Computed values

Task: estimate the r²SCAN+rVV10 result for NbTe3 in P21/m.
Answer: volume 27.6 Å³ per atom

Task: estimate the HSE06+D3 result for Sn5Te4S in R3m.
Answer: volume 28.6 Å³ per atom

Q: What does PET-MAD-S 1.6 (machine-learned potential) give for TiNa2Rb2Te4 in C222?
A: The volume is 40.5 Å³ per atom.

Q: What does r2SCAN give for Ga2RhSc2 in P4/mbm?
A: The volume is 17.6 Å³ per atom.

Task: estimate the r2SCAN result for ZrTaSi in Imma.
Answer: volume 17.8 Å³ per atom

Q: What does r2SCAN give for Fe12V2Ta3Sc in I-4m2?
A: The volume is 13.2 Å³ per atom.

Task: estimate the r2SCAN result for Zn4MgSc3 in I4/mmm.
Answer: volume 18.0 Å³ per atom

Task: estimate the r2SCAN result for Al2NbZr in P4/mmm.
Answer: volume 17.9 Å³ per atom